Computed values

Compound, Space group, Functional, Result
LiLaBi2, P4/nmm, r2SCAN+rVV10, unit cell volume (Z = 2) 225.8 Å³
In2Al3AsBi4, "R3m, No. 160", PBEsol, "conventional cell volume (hexagonal axes, 30 atoms) 969.0 Å³; volume per atom 32.30 Å³"
ReMoP2As2, "P1, No. 1", PBEsol, cell volume V (Z = 1) 92.60 Å³
Bi2InSbTe6, "Cm, No. 8", PET-OMat-S+D3(BJ) (machine-learned potential), cell volume 647.1 Å³; number of formula units Z 2
PtNi2, "I4/mmm, No. 139", r2SCAN, volume of the conventional unit cell (6 atoms) 73.79 Å³
CeFe4Al8, I4/mmm, r2SCAN, unit-cell volume (26 atoms) 385.8 Å³; volume per atom 14.84 Å³
Ti2V3Mn, "R-3m, No. 166", r2SCAN, "unit cell volume (hexagonal axes, Z = 3) 254.6 Å³"
A7 elemental antimony, -, LDA, "conventional cell volume (hexagonal axes, 6 atoms) 174.8 Å³"